First-principles data

Aurivillius-phase calcium bismuth tantalate (Cmc2$_1$), (100) face by r2SCAN => surface energy 0.8 J m⁻²
NdP$_3$O$_9$·3H$_2$O (P$\bar{6}$), (11$\bar{2}$2) face by r2SCAN (remark: perhaps lowered by a distortion) => surface energy 0.5 J m⁻²
Nb4B2SnGe (P-6m2), (11-20) surface, 8.2 Å film by HSE06 (remark: doubtful: it includes the strain energy of another functional's geometry) => surface energy 2.6 J m⁻²
CrHf$_2$N$_3$ (Immm), (001) face, t$_{film}$ = 13.8 Å by r2SCAN => surface energy 2.7 J m⁻²